DFT results

Q: What does r2SCAN with HSE06 band edges give for Co on Mg's site in CuMg2GaS4 (I-42m) (remark: further charges may be stable)?
A: The transition level above valence band (0/-1) is 2.49 eV and the transition level below conduction band (0/-1) is 0.47 eV.

Task: estimate the r2SCAN with HSE06 band edges result for vanadium incorporated on the titanium sublattice in monoclinic BIT (at (0.58, 0.25, 0.36), Wyckoff 2a).
Answer: transition level above valence band (+1/0) 2.27 eV, transition level below conduction band (+1/0) 1.56 eV, transition level above valence band (0/-1) 2.83 eV and transition level above valence band (-1/-2) 3.28 eV

Q: What does HSE give for osmium incorporated on the tantalum site (OsTa) in Ta₂O₅ glass (site-to-site average) (remark: this method failed its lab check; a learned potential made the glass)?
A: The transition level above valence band (-2/-3) is 4.29 eV and the transition level below conduction band (-2/-3) is 0.60 eV.

Q: What does r2SCAN with HSE06 band edges give for gold incorporated on the indium sublattice (AuIn) in IGZO (R3m)?
A: The transition level above valence band (+2/+1) is 1.30 eV, the transition level below conduction band (+2/+1) is 1.71 eV, the transition level above valence band (+1/0) is 1.73 eV, the transition level below conduction band (+1/0) is 1.28 eV, the transition level above valence band (0/-1) is 2.82 eV and the transition level below conduction band (0/-1) is 0.19 eV.

Q: What does r2SCAN with HSE06 band edges give for a native nitrogen interstitial (Nᵢ) in WScN₃ (P2₁/m) (remark: further charges may be stable)?
A: The transition level above valence band (-1/-3) is 2.46 eV and the transition level below conduction band (-1/-3) is 0.12 eV.

Q: What does HSE give for oxygen incorporated on the arsenic sublattice (OAs) in SrBa₂As₄ (Fdd2) (site multiplicity 16, Wyckoff letter b, coordinates 0.09, 0.33, 1.0)?
A: The transition level above valence band (+1/-1) is 0.71 eV and the transition level below conduction band (+1/-1) is 0.47 eV.

Task: estimate the HSE result for H vacancy in C6H4N4O3Zn (P21/c) (site 4e at 0.47 0.63 0.23) (remark: further charges may be stable).
Answer: transition level above valence band (+1/0) 2.49 eV, transition level below conduction band (+1/0) 1.73 eV, transition level above valence band (0/-1) 2.70 eV and transition level below conduction band (0/-1) 1.52 eV

Q: What does r2SCAN with HSE06 band edges give for antisite sulfur on the cadmium sublattice (SCd) in ZnCdS₂ (P4̄m2) (remark: further charges may be stable)?
A: The transition level above valence band (+2/+1) is 0.03 eV, the transition level below conduction band (+2/+1) is 2.51 eV, the transition level above valence band (+1/0) is 0.68 eV, the transition level below conduction band (+1/0) is 1.86 eV, the transition level above valence band (0/-2) is 2.00 eV and the transition level below conduction band (0/-2) is 0.54 eV.

Task: estimate the DD-RSH-CAM result for interstitial Zn in α-Si3N4 (P31c).
Answer: transition level above valence band (+2/+1) 3.51 eV, transition level below conduction band (+2/+1) 3.79 eV, transition level above valence band (+1/0) 4.26 eV and transition level below conduction band (+1/0) 3.03 eV

Q: What does PBE0 give for a carbon–fluorine defect pair (C_O–Fᵢ) in baddeleyite (zirconium(IV) oxide) (remark: C_O–F_i(+2) can rearrange into a lower defect; C_O–F_i(0) can rearrange into a lower defect; the host may rearrange around C_O–F_i(0); C_O–F_i can rearrange into a lower defect)?
A: The transition level above valence band (+2/0) is 3.41 eV.

Task: estimate the DD-RSH-CAM result for O vacancy in CdZn4O5 (I-4m2) (site 4f at 0 0.5 0.06) (remark: further charges may be stable).
Answer: transition level above valence band (+2/+1) 1.78 eV, transition level below conduction band (+2/+1) 1.12 eV, transition level above valence band (+1/0) 1.80 eV and transition level below conduction band (+1/0) 1.11 eV

Task: estimate the HSE result for N on O's site in Al4CO4 (Cmc21) (site 4a at 0 0.2 0.84).
Answer: transition level above valence band (+1/0) 0.59 eV, transition level below conduction band (+1/0) 4.59 eV, transition level above valence band (0/-1) 2.20 eV and transition level below conduction band (0/-1) 2.98 eV

Q: What does HSE give for a native bismuth interstitial (Biᵢ) in Bi₂SrO₆ (P3̄1m)?
A: The transition level above valence band (+3/+2) is 2.06 eV, the transition level below conduction band (+3/+2) is 0.71 eV, the transition level above valence band (+2/+1) is 2.07 eV, the transition level below conduction band (+2/+1) is 0.70 eV, the transition level above valence band (+1/0) is 2.72 eV and the transition level below conduction band (+1/0) is 0.05 eV.

Q: What does DD-RSH-CAM give for O on N's site in Ba2NH (R-3m) (remark: further charges may be stable)?
A: The transition level above valence band (+1/0) is 2.41 eV and the transition level below conduction band (+1/0) is 0.00 eV.

Task: estimate the HSE result for nitrogen incorporated on the oxygen sublattice (NO) in NASICON NaSn₂P₃O₁₂ (R3̄c) (on the 36f position with (x, y, z) = (0.02, 0.21, 0.19)).
Answer: transition level above valence band (+1/0) 1.19 eV, transition level below conduction band (+1/0) 4.17 eV, transition level above valence band (0/-1) 2.67 eV and transition level below conduction band (0/-1) 2.69 eV

Task: estimate the HSE result for hydrogen in an interstitial position (Hᵢ) in anticotunnite dilithium oxide.
Answer: transition level above valence band (+1/-1) 4.10 eV and transition level below conduction band (+1/-1) 3.39 eV